compound & space group & case & method & result & experiment \\
\hline
lithium uranium tin telluride Li$_{3}$USn$_{2}$Te$_{6}$ & C2/m & - & r2SCAN+rVV10 & avg. Bader vol. (Li) 4.3 Å^3; avg. Bader vol. (U) 22.3 Å^3; avg. Bader vol. (Sn) 24.4 Å^3; avg. Bader vol. (Te) 43.7 Å^3 & - \\
YAg2Zn2 & I4/mmm & +1.2% biaxial strain in the (110) plane & r2SCAN+D3(BJ)-ATM+SOC & DOS near E$_{F}$ (about ±0.2 eV) 0.498 states/eV per atom & - \\
Hf-Au-Ga compound Hf$_{2}$AuGa$_{3}$ & Cm & - & r²SCAN & shear modulus G 50.1 GPa; tensile modulus 134 GPa; lateral contraction ratio ν 0.33; crystallographic density D$_{x}$ 12.1 g/cc; bulk modulus 132 GPa; Ranganathan–Ostoja-Starzewski anisotropy index 2.2 & - \\
Rb2AgSrI5 & Cmc21 & - & r2SCAN+rVV10 & theoretical band gap 3.1 eV & - \\
Sr2NiAgAs2 & P-6m2 & - & r²SCAN & nearest-neighbour Ag–As distance 2.48 angstrom; nearest-neighbour Ni–As distance 2.48 angstrom; nearest-neighbour Sr–Ni distance 3.25 angstrom & - \\
Al$_{4}$FeMnMo$_{6}$C$_{4}$ & Cm & +2.4% [010] uniaxial strain & HSE06 & net magnetic moment μ 0.2 μB/atom & - \\
Co-Ni-Rh compound CoNi$_{6}$Rh$_{2}$ & C2/m & - & r²SCAN & E$_{form}$ 0.0 eV atom⁻¹ & - \\
Ti-Ta-Mo compound TiTaMo$_{4}$ & Cmmm & (010)-oriented surface, thickness t = 14.3 Å & r2SCAN+SOC & theoretical band gap 0.0 eV & - \\
Ni3Ir7 & C2/m & - & r²SCAN & shear modulus G 158 GPa; tensile modulus 405 GPa; lateral contraction ratio ν 0.28; crystallographic density D$_{x}$ 19 g/cc; bulk modulus 312 GPa; Ranganathan–Ostoja-Starzewski anisotropy index 0.35 & - \\
Ba2GdPuO6 & Fm-3m & - & r2SCAN+U & η of the EFG at O 0.01; abs(C$_{Q}$) for O 0.243 MHz; maximum oxygen nuclear quadrupole resonance (NQR) frequency 0.073 MHz & - \\
rock-salt hafnium(III) nitride & - & - & HSE06 & lattice parameter a 4.510 angstrom & a = 4.525 Å (rock-salt) \\
strontium tantalum niobium oxide Sr$_{2}$TaNbO$_{6}$ & Fm$\bar{3}$m & - & HSE06 & theoretical band gap 0.0 eV & - \\